Calculated properties

r2SCAN with HSE06 band edges predicts that the Cd vacancy in Cd$_{4}$BeS$_{5}$ [I-4, no. 82] (remark: further charges may be stable) has an emission width at 300 K (electron capture at charge -1) of 0.39 eV.
the study of a defect (r2SCAN+rVV10, against HSE06's band edges) gives a Na atom occupying a Cd lattice site in CdZn$_{2}$Se$_{3}$ [Cc, no. 9] a defect's formation energy in mid-gap, under the growth that favours it of 0.50 eV and a defect's formation energy in mid-gap on its cheapest site, under the growth that favours it of 0.50 eV.
r2SCAN+U gives SnNbMoO$_{6}$ [P4$_{2}$nm, no. 102] a bulk over shear modulus of 2.43, a longitudinal sound speed of 7.34 km/s, a transverse sound speed of 3.78 km/s, a mean sound speed of 4.24 km/s, a Debye temperature of 550 K and a minimum lattice thermal conductivity of 1.6 W/(m K).
LDA (VWN) gives CsTlIn$_{2}$Cl$_{4}$ [P2/m, no. 10] a calculated smallest direct gap of 2.095 eV.